Within r²SCAN+rVV10, monoclinic Sn2(SO4)F2·H2O (P21/c) is found to have an average Bader charge of Sn of 1.59 e, an average Bader charge of H of 0.66 e, an average Bader charge of S of 4.06 e, an average Bader charge of O of -1.39 e and an average Bader charge of F of -0.80 e. Within r2SCAN meta-GGA, tetragonal MgInAl2 (P4mm) is found to have an average Bader charge of Mg of 1.44 e, an average Bader charge of In of -0.70 e and an average Bader charge of Al of -0.37 e. The (101) surface of chalcopyrite CuGaS2 (I-42d) (ending in S over Ga, S and Ga, from the bulk band edges) was studied in HSE06 hybrid DFT, where its surface electron affinity χ equals 3.86 eV. Within r2SCAN meta-GGA, ScZrCSe (P-6m2) is found to have a barycentre of the filled part of the Se 4p band referenced to the Fermi energy of -4.17 eV. A sheet of Ge4SeSTe2 was studied in DFT (PBEsol), where its avg. NN distance rNN equals 2.535 Å, its z_max − z_min of the atomic positions equals 2.909 Å, its lattice constant a equals 8.378 Å, its cell parameter along the b axis equals 16.07 Å, its average distance between Se and its 3 nearest neighbours equals 2.640 Å and its average distance between S and its 3 nearest neighbours equals 2.470 Å. hexagonal V3C (P6322) was studied in r2SCAN meta-GGA, where its net magnetization equals 0.00 μ_B/atom. Sc4Au2In5 (P2/m) was studied in r2SCAN meta-GGA, where its electronic density of states N(EF) with SO coupling equals 0.46 per eV per atom. tetragonal AcAuGa6 (P4/mmm) was studied in r2SCAN meta-GGA, where its abs. cross section per particle volume (small sphere in water, 400–700 nm) equals 10 μm²/μm³ and its abs. cross section per particle volume (small sphere in water, 700–1350 nm) equals 4.7 μm²/μm³.